At the HSE06 level, Mg2ZnY2Mn (space group I4mm) (remark: another spin order may be lower) shows a total magnetic moment of 4.0 μB per formula unit.

According to r2SCAN+rVV10, Zr5Te6 (space group P63/mmc) has a total magnetic moment of 0.00 μB per formula unit.

According to r²SCAN, Cs2PdF4 (space group I4/mmm) has a total magnetic moment of 0.00 μB per formula unit.

According to r²SCAN, HfCo3 (space group R-3m) has a total magnetic moment of 2.93 μB per formula unit.

At the HSEsol level, NdWN3 (space group Pna21, #33) (remark: 4f moments left out) shows a total magnetic moment of 0.00 μB per formula unit.

At the PBEsol level, Co7Ni (space group Pmm2) (remark: another spin order may be lower) shows a total magnetic moment of 11.64 μB per formula unit.

According to r²SCAN, Ba2NCl (space group R-3m, #166) has a total magnetic moment of 0.00 μB per formula unit.

At the r²SCAN level, Tm2S3 (space group C2/m, #12) (remark: 4f moments left out) shows a total magnetic moment of 0.00 μB per formula unit.

At the r²SCAN level, Cs2GeSb2 (space group Ibam, #72) shows a total magnetic moment of 0.00 μB per formula unit.

At the r2SCAN+rVV10 level, TiMoTe4 (space group Pmma, #51) shows a total magnetic moment of 0.00 μB per formula unit.

At the r²SCAN level, VCo12Ni10B6 (space group Fm-3m) (remark: the magnetic order is undecided) shows a total magnetic moment of 17.72 μB per formula unit.

At the r²SCAN level, ScTi4In5 (space group P4/mmm, #123) shows a total magnetic moment of 0.00 μB per formula unit.

According to LDA, MnFe2Si (space group Fm-3m) (remark: other calculations of this phase find no net moment) has a total magnetic moment of 2.99 μB per formula unit.

According to r2SCAN+rVV10, β-SrUO4 has a total magnetic moment of 0.00 μB per formula unit.

According to r²SCAN, LuB3O6 (space group Pca21, #29) has a total magnetic moment of 0.00 μB per formula unit.

According to r²SCAN, LaAu3Sn2 (space group Immm) has a total magnetic moment of 0.00 μB per formula unit.